Computed values

Compound, Symmetry, Functional, Magnetic moment [μB/atom]
CaMgHg, Pnma, r²SCAN, 0.00